Computed values

r²SCAN+rVV10 gives AuPtTe3 (space group P2_1/m) a density of states at the Fermi level with spin-orbit coupling of 0.34 per eV per atom.

r2SCAN predicts that Ir2Ta2Sr (space group I4/mmm) has a density of states at the Fermi level with spin-orbit coupling of 0.59 per eV per atom.

r2SCAN predicts that Au2Ca3Sb (space group P-3m1) has a density of states at the Fermi level with spin-orbit coupling of 0.31 per eV per atom.

r2SCAN gives Zn3NiHf2 (space group Pmm2) a density of states at the Fermi level with spin-orbit coupling of 0.74 per eV per atom and a cohesive energy with SOC of 3.81 eV atom⁻¹.

r2SCAN predicts that IrAcRa2O6 (space group R-3) has a density of states at the Fermi level with spin-orbit coupling of 0.14 per eV per atom.

r2SCAN predicts that Al9Au2Ca3 (space group Immm) has a density of states at the Fermi level with spin-orbit coupling of 0.34 per eV per atom.

r2SCAN predicts that GaRh6Hf (space group P4/mmm) has a density of states at the Fermi level with spin-orbit coupling of 0.77 per eV per atom.

r2SCAN predicts that Al2Ir2Fe2TaTi (space group P-4m2) has a density of states at the Fermi level with spin-orbit coupling of 0.27 per eV per atom and a cohesive energy with SOC of 5.86 eV atom⁻¹.

r2SCAN gives TaW2 (space group I4/mmm) a density of states at the Fermi level with spin-orbit coupling of 0.44 per eV per atom and a cohesive energy with SOC of 7.69 eV atom⁻¹.

r2SCAN gives AgPt2La5 (space group I4/mcm) a density of states at the Fermi level with spin-orbit coupling of 0.97 per eV per atom.

r2SCAN gives Hf4Al3 (space group P6/mmm) a density of states at the Fermi level with spin-orbit coupling of 0.33 per eV per atom and a cohesive energy with SOC of 5.43 eV atom⁻¹.

r2SCAN predicts that Ir2Ca3As3 (space group Cmcm) has a density of states at the Fermi level with spin-orbit coupling of 0.47 per eV per atom.